Computed values

crystal, space group, method, result
Co2Ni2Si3Ge, #6, DFT (PBE), unit-cell volume (8 atoms) 98.72 Å³; volume per atom 12.34 Å³
Pd8Cu, #139, HSE03, volume of the unit cell 263.8 Å³; number of atoms in the cell 18